Computed values

We ran PET-OMat-S (machine-learned potential) on KCu2As2 (I4/mmm, No. 139) and found that its lowest optical phonon at the zone centre (negative if imaginary) is 25.32 cm⁻¹.

We ran DFT (PBEsol) on Sc3CuAl2 (P4/mmm, No. 123) and found that its lowest optical phonon at the zone centre (negative if imaginary) is 99.34 cm⁻¹.

When NiAlSn (F-43m, No. 216) is calculated with DFT (PBEsol), the lowest optical phonon at the zone centre (negative if imaginary) is 206.6 cm⁻¹, the electron-phonon coupling constant λ is 0.274 and the electrons' mean free path at 300 K is 18.33 nm.

We ran DFT (PBEsol) on PdFeOTe (P4/nmm, No. 129) (at p = 1.5 GPa) and found that its lowest optical phonon at the zone centre (negative if imaginary) is 34.05 cm⁻¹.

We ran LC-ωPBE on Cs3RbAg2Bi2 (Pm, No. 6) and found that its lowest optical phonon at the zone centre (negative if imaginary) is 34.29 cm⁻¹.

When Ta4CuAu2 (Cmmm, No. 65) (in the Ta4CuNi2 lattice) is calculated with DFT (PBEsol), the lowest optical phonon at the zone centre (negative if imaginary) is 80.61 cm⁻¹.

We ran HSE06 hybrid DFT on YAgGe (P63mc, No. 186) and found that its lowest optical phonon at the zone centre (negative if imaginary) is 89.28 cm⁻¹.

When Ag5In (C2/m, No. 12) is calculated with HSE06 hybrid DFT, the lowest optical phonon at the zone centre (negative if imaginary) is 60.61 cm⁻¹.

When Ra3SrSe4 (Cmmm, No. 65) is calculated with r2SCAN meta-GGA, the lowest optical phonon at the zone centre (negative if imaginary) is 44.60 cm⁻¹, the mean electronic relative permittivity is 4.658 and the long-wavelength refractive index (mean over directions) is 2.158.

When Sc6PtAl2 (P-62m) (on the lattice of Hf6PtAl2) is calculated with r2SCAN meta-GGA, the lowest optical phonon at the zone centre (negative if imaginary) is 89.28 cm⁻¹.

When Ni2In3 (P-3m1, No. 164) (+0.8% strain applied along the [11-20] axis) is calculated with MACE-MPA-0 (machine-learned potential), the lowest optical phonon at the zone centre (negative if imaginary) is 94.20 cm⁻¹.

When Ca2HfTiSb4 (P2/m, No. 10) is calculated with r2SCAN meta-GGA, the lowest optical phonon at the zone centre (negative if imaginary) is 61.49 cm⁻¹.